{"formula": "Ag4Zn2InGa", "sg": "Cmmm", "xc": "SCAN", "density of states within about 0.4 eV of the Fermi level [states/eV per atom]": 0.275}